First-principles data

Compound  Symmetry  Functional  Result
TiNb2Mo4Ag  C2/m  PBEsol  conventional cell volume 255.8 Å³; number of formula units Z 2; volume per atom 15.99 Å³
CaNiPdSi₂  I4̄m2, #119  HSE06  conventional cell volume (Z = 2) 163.2 Å³; volume per atom 16.32 Å³